Computed values

Compound; Symmetry; System; Functional; Remark; Result
Y3SiSe2; Immm; -; DFT (r2SCAN); -; "Y 4d orbital occupancy per atom 2.0; Si 3p orbital occupancy per atom 3.3; silicon 3p band centre (filled states only, Fermi level at zero) -2.02 eV; Se 4p orbital occupancy per atom 4.7; selenium 4p band centre (filled states only, Fermi level at zero) -4.74 eV"
Mg2Al2Te2S3; P-3m1; -; r²SCAN+rVV10 and r²SCAN; -; "position of the strongest Raman peak 68 cm-1; integrated intensity of the strongest Raman line as a percentage of the total 48; Raman scattering efficiency of the most intense mode 1300 ×10⁻⁹ per cm per sr; differential Raman cross section per unit volume summed over all lines 2700 ×10⁻⁹ per cm per sr; average electronic dielectric constant 5.61"
ordered WSe0.5Te1.5; Pmc21; sheet, 2L; r²SCAN+rVV10; -; cleavage energy 0.38 J m⁻²
InAg5; P-62m; -; DFT (r2SCAN); metallic, and in good metals electrons carry most of the heat; "electronic contribution to the thermal conductivity at 300 K (Wiedemann–Franz law) 160 W m-1 K-1; Pugh's ratio B/G 3.65; v_l 3.63 km s⁻¹; v_t 1.63 km s⁻¹; mean sound speed 1.83 km s⁻¹; Θ_D 209 K; minimum lattice contribution to the thermal conductivity 0.56 W m-1 K-1"
Rh (111)–scheelite-structured CaMoO4 (001) interface; -; -; r²SCAN+rVV10; this method failed a lab check: a work of adhesion's change between two substrates; "interfacial cleavage energy 1.00 J m⁻²; effective work of adhesion min(W_sep, 2γ_metal) 1.00 J m⁻²; equilibrium contact angle 129 degrees"
NaGe2N3; Cmc21; -; evGW0 from r²SCAN; -; evGW0 direct band gap 4.83 eV
Rh2CaSr7O12; R32; -; DFT (r2SCAN); -; "energy above the convex hull 2 meV/atom; cohesive energy 5.26 eV/atom; D_calc 5.49 g/cm3"
TiAgAu4; Pmmm; -; DFT (r2SCAN); -; "principal EFG component V_zz at the Ti site -1.22 ×10²¹ V/m²; magnitude of e²qQ/h at the Ti site 7.28 MHz; maximum titanium nuclear quadrupole resonance (NQR) frequency 1.56 MHz; principal EFG component V_zz at the Ag site 1.50 ×10²¹ V/m²"
NbFe3Ni12; P4/mmm; -; DFT (r2SCAN); the magnetic order is undecided; net magnetization 0.00 μB/atom
beryllium diphosphide (BeP2); P41212; electrons; HSE06+SOC; -; "Seebeck coefficient α for a doping density of 1e+18/cm³ at 300 K -550 μV K⁻¹; Seebeck coefficient α for a doping density of 1e+19/cm³ at 300 K -352 μV K⁻¹; Seebeck coefficient α for a doping density of 1e+20/cm³ at 300 K -159 μV K⁻¹; Seebeck coefficient α for a doping density of 1e+21/cm³ at 300 K -37 μV K⁻¹"
CrFe3; R-3m; -; DFT-PBEsol; -; "electronic DOS in a window of about ±0.2 eV centered on the Fermi energy 1.135 states/eV per atom; Fermi velocity averaged over the Fermi surface 3.047 10⁵ m/s; near-E_F spin polarization 21.96 %; max. atomic spin moment m_s 1.963 μB"
SnTl2O3; Pnma; 119Sn Mössbauer spectrum; DFT (r2SCAN); -; "Sn Mössbauer isomer shift with respect to CaSnO3 or SnO2 0.30 mm/s; Sn quadrupole splitting -0.75 mm/s; principal EFG component V_zz at the Sn site 8.83 ×10²¹ V/m²; EFG asymmetry (Sn) 0.36"